{"compound": "Mg3RhAl3Si2", "space_group": "P-62m", "method": "r2SCAN meta-GGA", "energy above hull (E_hull) [meV atom⁻¹]": 60, "E_coh [eV/atom]": 3.76, "electronic density of states at the Fermi level N(EF) [per eV per atom]": 0.42, "band-structure Sommerfeld coefficient γ_band [mJ/(mol K²)]": 9.00, "crystallographic density Dx [g/cm3]": 3.41}